Simulation summary

Task: estimate the r²SCAN+rVV10 result for tetragonal MnF2(101) on tetragonal NiF2(100).
Answer: work of separation W_sep 1.57 J/m^2, minimum interfacial distance 2.00 Å and dipole-induced potential shift at the interface -1.28 eV

Task: estimate the r²SCAN+rVV10 result for cubic PbS(110) on tetragonal ZnSnAs2(110), coincidence cell 2.
Answer: work of separation W_sep 0.998 J/m^2, minimum interfacial distance 2.43 Å and dipole-induced potential shift at the interface -0.732 eV

Task: estimate the r²SCAN+rVV10 result for orthorhombic Nb3B4(001) on fcc Ag(100).
Answer: work of separation W_sep 2.59 J/m^2, minimum interfacial distance 2.73 Å and work function of the film minus that of the substrate -0.31 eV

Task: estimate the r²SCAN+rVV10 result for monoclinic Al2Ge2O7(11-1) on tetragonal CuGaS2(103).
Answer: work of separation W_sep 0.759 J/m^2, minimum interfacial distance 1.96 Å and dipole-induced potential shift at the interface -0.585 eV